Computed values

At the PBEsol+D3 level, NaCaP in F-43m shows a theoretical lowest direct bandgap of 2.189 eV. At the HSE level, Au2HgSiS3Te in Cm, #8 (ε_biax = +2.25% in the (001) plane, all other strains zero) shows a theoretical lowest direct bandgap of 1.102 eV, an energy relative to the unstrained structure of 3.900 meV/atom and an average in-plane stress (tensile positive) of 0.975 GPa. According to HSE, AlBN2 in Pmn21, #31 ((001) plane strained biaxially by -1.5%) has a theoretical lowest direct bandgap of 6.301 eV. According to GW (G₀W₀@HSE06), Pb2HfZrO6 in Fm-3m (on the lattice of Pb2HfTiO6) has a theoretical lowest direct bandgap of 3.379 eV. According to r2SCANh+SOC, CaSnO3 in C2/m, #12 has a theoretical lowest direct bandgap of 3.818 eV. According to HSE, CSi9 in I-4, #82 has a theoretical lowest direct bandgap of 1.688 eV. At the rSCAN level, RbK2H2F in I4/mmm, #139 shows a theoretical lowest direct bandgap of 4.224 eV. At the HISS level, Hg3ZnS4 in R3m shows a theoretical lowest direct bandgap of 1.249 eV and a hole effective mass (harmonic mean over directions) of 0.279 mₑ. At the HSE level, C10HgMn2O10 in P-1, #2 (ε_biax = +4.5% in the (010) plane, all other strains zero) shows a theoretical lowest direct bandgap of 3.725 eV. At the GGA-PBEsol level, YCuSn2S4 in P2/m shows a theoretical lowest direct bandgap of 0.589 eV. According to LDA, ordered Sr0.5Ca0.5O2 in C2, #5 ((001) plane strained biaxially by -3%) has a theoretical lowest direct bandgap of 3.381 eV. In experiments on PtS (P42/mmc), the optical gap is 0.8 eV (298 K). At the HSE level, PtS in P42/mmc, #131 shows a theoretical lowest direct bandgap of 1.719 eV.